{"formula": "PtIr2Cu", "sg": "No. 123", "xc": "HSEsol", "bulk modulus [GPa]": 299}
{"formula": "Ba5Cr5O14", "sg": "No. 164", "xc": "r²SCAN+U", "bulk modulus [GPa]": 110}